DFT results

Cu5Si (Cm) was studied in r²SCAN, where its elastic constant (C46) equals -0.1 GPa.

Within r²SCAN+rVV10, Sr2CaAsCl3 (No. 123) is found to have an energy above hull of 36 meV/atom, a cohesive energy of 4.23 eV/atom and a density of 3.12 g/cm³.

Sc6MoSb2 (No. 189) was studied in r²SCAN, where its elastic constant (C11) equals 140 GPa, its elastic constant (C12) equals 52.7 GPa, its elastic constant (C13) equals 49.3 GPa, its elastic constant (C33) equals 112 GPa and its elastic constant (C44) equals 58.6 GPa.

Within perturbation theory for the dielectric response (r²SCAN), AgZn2AlSe4 (No. 82) is found to have an electronic permittivity behind the polarons of 6.35.

CoRuAlGe (F-43m) was studied in r²SCAN, where its plasma frequency equals 4.06 eV, its rms Fermi velocity equals 5.29 ×10⁵ m/s and its resistivity times mean free path equals 18.4 ×10⁻¹⁶ Ω m².

Ca2Pt5Be4 (Fmmm) was studied in r²SCAN, where its states at Fermi level with spin-orbit coupling equals 0.25 per eV per atom and its cohesive energy with spin-orbit coupling equals 4.95 eV/atom.

Within r²SCAN+SOC, holes in the valence band of Mg2C3 (No. 12) is found to have a Seebeck coefficient at 600 K (doping 1e+18 per cm³) of 694 μV/K, a Seebeck coefficient at 600 K (doping 1e+19 per cm³) of 496 μV/K, a Seebeck coefficient at 600 K (doping 1e+20 per cm³) of 304 μV/K and a Seebeck coefficient at 600 K (doping 1e+21 per cm³) of 159 μV/K.

A P-on-Zn antisite in NaZnP (No. 129) (at the defect's most favorable μ limit) was studied in r²SCAN with HSE06 band edges (remark: further charges may be stable), where its formation energy with Fermi level at valence band top (charge -3) equals 5.79 eV.